{"formula": "S4 Sc1 Ta1", "sg": "P2/c", "xc": "r2SCAN+rVV10", "enthalpy of formation [eV atom⁻¹]": -1.55}